Calculated properties

[PBE] Mg3W2B10 (P6/mmm): cell volume V = 138.5 Å³, number of formula units Z = 1, volume per atom = 9.230 Å³
[PBEsol] Ti3Nb3GeSi2 (P-62m): unit cell volume (9 atoms) = 141.5 Å³, volume per atom = 15.72 Å³
[r2SCAN] Pd4Cu3In (I4/mmm): cell volume (16 atoms) = 227.2 Å³, volume per atom = 14.20 Å³
[r2SCAN+D3(BJ)-ATM] RbLi2YCl6 (R-3): unit cell volume (hexagonal axes) = 860.5 Å³, number of formula units Z = 3
[r2SCAN] full-Heusler Ru2HfSn: unit cell volume = 262.1 Å³, number of formula units Z = 4, volume per atom = 16.38 Å³
[r2SCAN] CdNi5 (Cmmm) (remark: doubtful): conventional cell volume = 142.5 Å³, number of formula units Z = 2
[AM05] ScCo3B2 (P6/mmm): unit cell volume (6 atoms) = 59.31 Å³
[PBEsol] MnHfF6 (Fm-3m): conventional cell volume = 550.2 Å³, number of formula units Z = 4, volume per atom = 17.20 Å³
[MEAM (force field)] α-Cr: cell volume = 23.91 Å³, number of atoms in the cell = 2
[SevenNet-0 (machine-learned potential)] Ba3Sc2Cu2O5S2 (I4/mmm): cell volume V = 479.4 Å³, number of formula units Z = 2, volume per atom = 17.12 Å³
[PBEsol] In3As2Sb (Pmn2_1): volume of the unit cell = 362.8 Å³, number of formula units Z = 2
[PBE0] CsHBr2 (Immm): conventional cell volume (8 atoms) = 322.6 Å³